cubic BaF2 (Fm-3m) was studied in PBEsol, where its minimum optical phonon frequency ω_min at the Γ point (imaginary modes negative) equals 183.0 1/cm, its mean phonon thermal conductivity κ_ph at a temperature of 300 K equals 6.620 W m-1 K-1 and its lattice thermal conductivity (κ_xx + κ_yy + κ_zz)/3 at 300 K with one isotope per element equals 6.635 W m-1 K-1. As measured, BaF2 (Fm-3m) has a thermal conductivity of 0.109 W/(cm K) (single crystal, 305 K).

CdNbIr2 (P4/mmm, No. 123) was studied in SevenNet-0 (machine-learned potential), where its minimum optical phonon frequency ω_min at the Γ point (imaginary modes negative) equals 69.13 1/cm.

Hf2W3Mn (R-3m, No. 166) (cell parameters taken from Hf2Cr3Mn) was studied in r2SCAN, where its minimum optical phonon frequency ω_min at the Γ point (imaginary modes negative) equals 143.3 1/cm.

RuPt (P4/mmm) (+2.25% shear strain between [001] and [100]) was studied in vdW-DF-C09, where its minimum optical phonon frequency ω_min at the Γ point (imaginary modes negative) equals 154.0 1/cm.

Within PBEsol, LiTaOsSn (F-43m, No. 216) is found to have a minimum optical phonon frequency ω_min at the Γ point (imaginary modes negative) of 153.0 1/cm, a direction-averaged optical dielectric constant of 21.55, a mean phonon thermal conductivity κ_ph at a temperature of 300 K of 19.77 W m-1 K-1, a lattice thermal conductivity (κ_xx + κ_yy + κ_zz)/3 at 300 K with one isotope per element of 20.57 W m-1 K-1, a polarization-averaged long-wavelength refractive index of 4.642 and a birefringence Δn (n_e − n_o) of 0.000.

AgBiSTe (R3m, No. 160) was studied in PBEsol, where its minimum optical phonon frequency ω_min at the Γ point (imaginary modes negative) equals 62.69 1/cm.

In2GaAlP4 (I-4, No. 82) was studied in PBEsol, where its minimum optical phonon frequency ω_min at the Γ point (imaginary modes negative) equals 77.57 1/cm, its mean phonon thermal conductivity κ_ph at a temperature of 300 K equals 30.45 W m-1 K-1, its phonon thermal conductivity perpendicular to the c-axis at 300 K equals 31.25 W m-1 K-1, its κ_L,c(300 K) equals 28.85 W m-1 K-1 and its lattice thermal conductivity (κ_xx + κ_yy + κ_zz)/3 at 300 K with one isotope per element equals 30.68 W m-1 K-1.

MgMo2Rh3 (P4/mmm, No. 123) was studied in PBEsol, where its minimum optical phonon frequency ω_min at the Γ point (imaginary modes negative) equals 92.47 1/cm.

CuIn4AlTe8 (P-42m, No. 111) was studied in r2SCAN, where its minimum optical phonon frequency ω_min at the Γ point (imaginary modes negative) equals 36.38 1/cm, its mean phonon thermal conductivity κ_ph at a temperature of 300 K equals 2.837 W m-1 K-1, its phonon thermal conductivity perpendicular to the c-axis at 300 K equals 2.835 W m-1 K-1 and its lattice thermal conductivity (κ_xx + κ_yy + κ_zz)/3 at 300 K with one isotope per element equals 2.862 W m-1 K-1.

Within PET-MAD-S 1.6 (machine-learned potential), BaPt4Cd (F-43m) (-2% biaxial strain in the (001) plane) is found to have a minimum optical phonon frequency ω_min at the Γ point (imaginary modes negative) of 59.08 1/cm.

Within SevenNet-l3i5 (machine-learned potential), Na2CuAs (Cmcm) (+2% uniaxial strain along [001], other dimensions held) is found to have a minimum optical phonon frequency ω_min at the Γ point (imaginary modes negative) of 84.28 1/cm.

Within PBEsol, Pb4CdSTe4 (R3m, No. 160) is found to have a minimum optical phonon frequency ω_min at the Γ point (imaginary modes negative) of 33.17 1/cm.

ZnGeP2 (I-42d) (on the lattice of ZnGeAs2) was studied in r2SCAN, where its minimum optical phonon frequency ω_min at the Γ point (imaginary modes negative) equals 101.8 1/cm.

ScPd2Si2 (I4/mmm, No. 139) was studied in SevenNet-l3i5 (machine-learned potential), where its minimum optical phonon frequency ω_min at the Γ point (imaginary modes negative) equals 100.2 1/cm.

Within PBEsol, CdHg4Zn3S8 (R3m, No. 160) is found to have a minimum optical phonon frequency ω_min at the Γ point (imaginary modes negative) of 16.58 1/cm, a mean phonon thermal conductivity κ_ph at a temperature of 300 K of 1.373 W m-1 K-1, a phonon thermal conductivity perpendicular to the c-axis at 300 K of 1.528 W m-1 K-1, a κ_L,c(300 K) of 1.063 W m-1 K-1 and a lattice thermal conductivity (κ_xx + κ_yy + κ_zz)/3 at 300 K with one isotope per element of 1.389 W m-1 K-1.

Within PBEsol+SOC, NaIH6 (R-3m, No. 166) is found to have a minimum optical phonon frequency ω_min at the Γ point (imaginary modes negative) of -41.35 1/cm.

Within PBEsol, CdZn4O5 (R3m, No. 160) (+2% biaxial strain parallel to (0001)) is found to have a minimum optical phonon frequency ω_min at the Γ point (imaginary modes negative) of 38.80 1/cm.

Within HSE06, CaYNi2 (P4/mmm) (on the lattice of CaYPt2) is found to have a minimum optical phonon frequency ω_min at the Γ point (imaginary modes negative) of 67.47 1/cm.

Within PBEsol, Al4PAs3 (Amm2, No. 38) (P = 2 GPa) is found to have a minimum optical phonon frequency ω_min at the Γ point (imaginary modes negative) of 67.55 1/cm, a mean phonon thermal conductivity κ_ph at a temperature of 300 K of 43.81 W m-1 K-1 and a lattice thermal conductivity (κ_xx + κ_yy + κ_zz)/3 at 300 K with one isotope per element of 43.81 W m-1 K-1.

WSi (P2_13, No. 198) was studied in HSE12s, where its minimum optical phonon frequency ω_min at the Γ point (imaginary modes negative) equals 69.19 1/cm.

Within PBEsol, Cs2SnP2 (Ibam, No. 72) is found to have a minimum optical phonon frequency ω_min at the Γ point (imaginary modes negative) of 35.24 1/cm, a direction-averaged optical dielectric constant of 6.026 and a polarization-averaged long-wavelength refractive index of 2.455.

K2NiF4-type Ca2SiO4 (-1% biaxial strain parallel to (100)) was studied in r²SCAN+D4, where its minimum optical phonon frequency ω_min at the Γ point (imaginary modes negative) equals 208.4 1/cm, its direction-averaged optical dielectric constant equals 3.501 and its polarization-averaged long-wavelength refractive index equals 1.871. Experiment gives unstrained Ca2SiO4 (larnite) a refractive index of 1.715 (at 589 nm, single tabulated value).

CuGa2AsS2 (I-4m2) (-1% uniaxial strain along [100]) was studied in HSE06, where its minimum optical phonon frequency ω_min at the Γ point (imaginary modes negative) equals 74.17 1/cm.

Within PBEsol, Ba2HfS4 (I4/mmm, No. 139) (-1.5% biaxial strain parallel to (001)) is found to have a minimum optical phonon frequency ω_min at the Γ point (imaginary modes negative) of 17.11 1/cm.

Ta2V (P4/nmm, No. 129) (cell parameters taken from Ta2Mo) was studied in PBEsol, where its minimum optical phonon frequency ω_min at the Γ point (imaginary modes negative) equals 51.88 1/cm.

Within PBEsol, Li2ZnSi (F-43m, No. 216) is found to have a minimum optical phonon frequency ω_min at the Γ point (imaginary modes negative) of 225.9 1/cm.

Fe2NiSn (P4/mmm, No. 123) was studied in r2SCAN, where its minimum optical phonon frequency ω_min at the Γ point (imaginary modes negative) equals 130.4 1/cm.

KTl2TaO4 (Cm, No. 8) (-1.5% biaxial strain parallel to (001)) was studied in PBEsol, where its minimum optical phonon frequency ω_min at the Γ point (imaginary modes negative) equals 23.19 1/cm, its direction-averaged optical dielectric constant equals 4.276 and its polarization-averaged long-wavelength refractive index equals 2.068.

Within PBEsol, Ti2Ge3C5 (R3m, No. 160) is found to have a minimum optical phonon frequency ω_min at the Γ point (imaginary modes negative) of 80.67 1/cm, a direction-averaged optical dielectric constant of 11.94, a mean phonon thermal conductivity κ_ph at a temperature of 300 K of 83.40 W m-1 K-1, a phonon thermal conductivity perpendicular to the c-axis at 300 K of 107.2 W m-1 K-1, a lattice thermal conductivity (κ_xx + κ_yy + κ_zz)/3 at 300 K with one isotope per element of 134.6 W m-1 K-1 and a polarization-averaged long-wavelength refractive index of 3.455.

Within r2SCAN, Cd2HgMg2S5 (R3m, No. 160) is found to have a minimum optical phonon frequency ω_min at the Γ point (imaginary modes negative) of 24.60 1/cm.

TlNbO3 (P4mm) was studied in PBEsol (remark: doubtful: it relaxed to a cell whose proportions differ from the given one's by over 8%), where its minimum optical phonon frequency ω_min at the Γ point (imaginary modes negative) equals 72.45 1/cm.

Within HSE06, MgSiPAs (I2_12_12_1, No. 24) is found to have a minimum optical phonon frequency ω_min at the Γ point (imaginary modes negative) of 102.4 1/cm.